Computed values

Q: What does r²SCAN give for Ni5Al3 (Cmmm)?
A: The square root of the per-axis mean-square displacement (MSD) of Ni at 298 K is 0.068 Å and the square root of the per-axis mean-square displacement (MSD) of Al at 298 K is 0.070 Å.

Task: estimate the r²SCAN result for Sr2In3Ge (Pmm2).
Answer: absorptive part of the interband relative permittivity at 3 eV 13 and absorptive part of the interband relative permittivity at 5 eV 4.7

Q: What does r²SCAN give for Mo4C3 (R3m)?
A: The formation energy from the elements is -0.02 eV atom⁻¹.

Q: What does HSE06 with spin–orbit coupling give for n-type carriers in Te2SO7 (Pmn2_1)?
A: The S (300 K, doping 1e+18 cm⁻³) is -588 μV/K, the S (300 K, doping 1e+19 cm⁻³) is -391 μV/K, the S (300 K, doping 1e+20 cm⁻³) is -209 μV/K and the S (300 K, doping 1e+21 cm⁻³) is -85 μV/K.

Q: What does r2SCAN+rVV10 give for InGaO3(10-12)/Ag3PS4(100)?
A: The work of interfacial separation is 0.80 J/m^2, the d_min (film–substrate) is 2.08 Å and the interface dipole potential is 0.73 eV.

Q: What does r2SCAN+rVV10 give for BaCa2SbAs (P4mm)?
A: The minimum Ca–As interatomic distance is 2.81 Å, the minimum Ba–As interatomic distance is 3.11 Å and the minimum Ca–Sb interatomic distance is 3.25 Å.

Q: What does GGA-PBEsol give for Mg2Cd5STe6 (R3m) (+1.2% equibiaxial strain in (0001))?
A: The calculated minimum direct energy gap is 0.489 eV.

Task: estimate the HSE06 with spin–orbit coupling result for AuTe2I (Pmma).
Answer: intrinsic carrier concentration ni at T = 300 K 5.6e+19 cm^-3, intrinsic carrier concentration ni at T = 600 K 8.4e+19 cm^-3 and intrinsic carrier concentration ni at T = 900 K 1.3e+20 cm^-3